Calculations on Li3N (lithium nitride) in Pm-3m, #221 with DFT-r2SCAN yield a formation energy from the elements of -0.48 eV atom⁻¹. As measured, Li3N (P6/mmm) has a formation enthalpy of -165 kJ/mol (298 K).
Calculations on MgCd3HgSe5 in R3m with DFT-r2SCAN yield a direction-averaged hole mass m_h (harmonic mean) of 0.221 m₀.
With DFT-r2SCAN, we obtain for MoC (molybdenum monocarbide) in P4_2mc, #105 a bulk modulus of 367 GPa.
Calculations on Hf2CBi2 in R-3m with r²SCAN+rVV10 (remark: metallic, and in good metals electrons carry most of the heat) yield a Pugh ratio (K/G) of 2.43, a longitudinal sound velocity v_L of 2.84 km/s, a transverse sound velocity of 1.46 km/s, a Debye-averaged speed of sound of 1.64 km/s, a T_Debye of 174 K and a minimum lattice thermal conductivity κ_min of 0.41 W/(m K).
With r²SCAN with HSE06 band edges, we obtain for a Cl-on-F substitution (Cl_F) in β-aluminium fluoride (site 16h at 0.18 0.11 0.53, in the growth that favours it most) a defect formation energy with E_F halfway between the VBM and CBM of 0.86 eV.
Calculations on Zr9Mo4O3 in P63/mmc (at 600 K) with DFT-r2SCAN (remark: metallic, and in good metals electrons carry most of the heat; the lattice part leaves out scattering by electrons, so may be too high) yield a phonon thermal conductivity along the a axis of 4.4 W/(m K), a lattice contribution to the b-axis thermal conductivity of 4.4 W/(m K) and a lattice thermal conductivity along the c axis of 5.9 W/(m K).
Calculations on PmAlH6 in R-3m, #166 with DFT-r2SCAN yield an energy spacing of the two uppermost valence bands of 0.03 eV.
With DFT-r2SCAN, we obtain for NiPd5Ga2 in Pbam, #55 an average volume per atom of 14.2 Å³ per atom.
With r²SCAN+rVV10, we obtain for LaMnInTe3 in Cmcm, #63 an electron effective mass of 1.80 m₀.
Calculations on weberite-type Ag2NiCrF7 in Imma, #74 (at 300 K) with r²SCAN+U yield a lattice thermal conductivity (k_L) of 1.3 W/(m K), an isotopically pure lattice thermal conductivity of 1.3 W/(m K), a lattice thermal conductivity κ_L for 100 nm grains of 1.2 W/(m K), a lattice thermal diffusivity α_L of 0.46 mm²/s, a volumetric heat capacity at constant volume of 2.74 MJ/(m³ K) and a heat-capacity-weighted relative anharmonic linewidth (% of phonon frequency) of 7.2.
With DFT-r2SCAN, we obtain for a (001) slab of Mg2CoIr5B2 in P4/mbm, #127 (outermost layer half a plane of Mg2CoB2, subsurface 5 Ir) a specific surface energy of 2.65 J/m^2.
With DFT-r2SCAN, we obtain for La3Ir2Cu4 in C2/m, #12 a resistivity–mean free path product along the worst axis of 43.0 ×10⁻¹⁶ Ω m².